We ran r²SCAN on rhombohedral Cu₃Sc₃Te₈ [R3̄m, rhombohedral] and found that its unit cell volume (hexagonal axes, Z = 3) is 1164 Å³. We ran r²SCAN on trigonal Re₆RuOs [P3̄m1, trigonal] and found that its unit cell volume is 231.2 Å³ and its number of atoms in the cell is 16. We ran r2SCAN+D3(BJ) on rhombohedral ScSb₃Se₂Te₄ [R3m, rhombohedral] and found that its conventional cell volume (hexagonal axes, Z = 3) is 898.5 Å³. We ran r2SCAN+rVV10 on KY2PTe2 [P-3m1] and found that its cell volume is 180.7 Å³, its number of atoms in the cell is 6 and its volume per atom is 30.12 Å³. When orthorhombic Mo₂VN₃ [Pmn2₁, orthorhombic] is calculated with PET-OMat-S (machine-learned potential), the volume of the conventional unit cell is 116.0 Å³ and the number of formula units Z is 2. When c-BN is calculated with LAK, the volume of the conventional unit cell is 47.68 Å³ and the number of formula units Z is 4. When cubic ZrRuFePb [F4̄3m, cubic] is calculated with r2SCAN+rVV10, the volume of the unit cell is 261.5 Å³ and the number of atoms in the cell is 16. When monoclinic TaSiC₂ [Cm, monoclinic] is calculated with r²SCAN, the unit-cell volume (16 atoms) is 187.4 Å³.